SrLa2SnO in P4/mmm was studied in r2SCAN+rVV10, where its formation energy relative to the convex hull equals 65 meV atom⁻¹, its cohesive energy (E_coh) equals 5.01 eV/atom, its density of states at the Fermi level equals 0.67 per eV per atom, its bare electronic specific heat coefficient γ equals 7.95 mJ/(mol K²), its mass per unit volume equals 6.42 g/cm3 and its heat of formation with spin-orbit effects included equals -1.665 eV/atom. MnCu3Li4O8 in R-3m was studied in r2SCAN+U, where its formation energy relative to the convex hull equals 50 meV atom⁻¹, its density of states at the Fermi level equals 0.29 per eV per atom, its bare electronic specific heat coefficient γ equals 11.0 mJ/(mol K²) and its mass per unit volume equals 4.84 g/cm3. Mg2ZrTa3N6 in C2/m was studied in r²SCAN, where its formation energy relative to the convex hull equals 107 meV atom⁻¹, its cohesive energy (E_coh) equals 6.53 eV/atom, its density of states at the Fermi level equals 0.26 per eV per atom, its bare electronic specific heat coefficient γ equals 7.4 mJ/(mol K²), its mass per unit volume equals 9.96 g/cm3 and its heat of formation with spin-orbit effects included equals -1.379 eV/atom. CuGdSi in P63/mmc was studied in r²SCAN, where its formation energy relative to the convex hull equals 0.0 meV atom⁻¹, its cohesive energy (E_coh) equals 4.88 eV/atom, its density of states at the Fermi level equals 0.46 per eV per atom, its bare electronic specific heat coefficient γ equals 3.24 mJ/(mol K²) and its mass per unit volume equals 7.20 g/cm3. CoFeSrGe2 in I-4m2 was studied in r²SCAN, where its formation energy relative to the convex hull equals 142 meV atom⁻¹, its cohesive energy (E_coh) equals 4.08 eV/atom, its density of states at the Fermi level equals 0.43 per eV per atom, its bare electronic specific heat coefficient γ equals 5.10 mJ/(mol K²) and its mass per unit volume equals 6.29 g/cm3. Within r²SCAN, V6Mo3Mn in P21/m is found to have a formation energy relative to the convex hull of 35 meV atom⁻¹, a cohesive energy (E_coh) of 4.92 eV/atom, a density of states at the Fermi level of 0.81 per eV per atom, a bare electronic specific heat coefficient γ of 19.0 mJ/(mol K²) and a mass per unit volume of 7.79 g/cm3. Within r²SCAN, Al3Ga4Mo2 in C2/m is found to have a formation energy relative to the convex hull of 87 meV atom⁻¹, a cohesive energy (E_coh) of 3.88 eV/atom, a density of states at the Fermi level of 0.38 per eV per atom, a bare electronic specific heat coefficient γ of 8.01 mJ/(mol K²) and a mass per unit volume of 6.82 g/cm3. InRh5Ca2As2 in P4/mbm was studied in r²SCAN, where its formation energy relative to the convex hull equals 22 meV atom⁻¹, its cohesive energy (E_coh) equals 4.66 eV/atom, its density of states at the Fermi level equals 0.29 per eV per atom, its bare electronic specific heat coefficient γ equals 6.9 mJ/(mol K²) and its mass per unit volume equals 8.30 g/cm3. Within r2SCAN+rVV10, BiY4TeSe2 in P2/m is found to have a formation energy relative to the convex hull of 32 meV atom⁻¹, a cohesive energy (E_coh) of 5.17 eV/atom, a density of states at the Fermi level of 0.39 per eV per atom, a bare electronic specific heat coefficient γ of 7.28 mJ/(mol K²), a mass per unit volume of 6.61 g/cm3 and a heat of formation with spin-orbit effects included of -1.682 eV/atom. Sn2NiCe in Cmcm was studied in r²SCAN, where its formation energy relative to the convex hull equals 0.0 meV atom⁻¹, its cohesive energy (E_coh) equals 4.42 eV/atom, its density of states at the Fermi level equals 0.55 per eV per atom, its bare electronic specific heat coefficient γ equals 5.20 mJ/(mol K²) and its mass per unit volume equals 7.84 g/cm3. Within r²SCAN, PdAgK2F6 in Fm-3m is found to have a formation energy relative to the convex hull of 13 meV atom⁻¹, a cohesive energy (E_coh) of 3.50 eV/atom, a density of states at the Fermi level of 0.13 per eV per atom, a bare electronic specific heat coefficient γ of 3.1 mJ/(mol K²) and a mass per unit volume of 4.24 g/cm3. ZnIrCoV in F-43m was studied in r²SCAN, where its formation energy relative to the convex hull equals 0.0 meV atom⁻¹, its cohesive energy (E_coh) equals 4.85 eV/atom, its density of states at the Fermi level equals 0.40 per eV per atom, its bare electronic specific heat coefficient γ equals 3.80 mJ/(mol K²), its mass per unit volume equals 11.9 g/cm3 and its heat of formation with spin-orbit effects included equals -0.343 eV/atom. ZnFeY4 in C2/c was studied in r²SCAN, where its formation energy relative to the convex hull equals 109 meV atom⁻¹, its cohesive energy (E_coh) equals 3.80 eV/atom, its density of states at the Fermi level equals 0.67 per eV per atom, its bare electronic specific heat coefficient γ equals 9.48 mJ/(mol K²) and its mass per unit volume equals 5.05 g/cm3. CuPtPdHf in I-4m2 was studied in r²SCAN, where its formation energy relative to the convex hull equals 15 meV atom⁻¹, its cohesive energy (E_coh) equals 5.80 eV/atom, its density of states at the Fermi level equals 0.35 per eV per atom, its bare electronic specific heat coefficient γ equals 3.28 mJ/(mol K²), its mass per unit volume equals 14.69 g/cm3 and its heat of formation with spin-orbit effects included equals -0.789 eV/atom. Within r²SCAN, SnAgY2 in P21/m is found to have a formation energy relative to the convex hull of 49 meV atom⁻¹, a cohesive energy (E_coh) of 4.21 eV/atom, a density of states at the Fermi level of 0.42 per eV per atom, a bare electronic specific heat coefficient γ of 4.00 mJ/(mol K²), a mass per unit volume of 6.38 g/cm3 and a heat of formation with spin-orbit effects included of -0.620 eV/atom. Tc4LaGe2 in Cmmm was studied in r²SCAN, where its formation energy relative to the convex hull equals 0.0 meV atom⁻¹, its cohesive energy (E_coh) equals 5.71 eV/atom, its density of states at the Fermi level equals 0.52 per eV per atom, its bare electronic specific heat coefficient γ equals 8.68 mJ/(mol K²) and its mass per unit volume equals 8.96 g/cm3.